According to r2SCAN+rVV10, TaIrTe4 (Cm) has a distance to the convex hull of 9 meV atom⁻¹, an E_coh per atom of 4.74 eV per atom, a total density of states (TDOS) at EF of 0.07 per eV per atom, an unenhanced Sommerfeld coefficient γ of 1.02 mJ/(mol K²), a ρ of 9.12 g/cm3 and an E_form (SOC) of -0.398 eV per atom.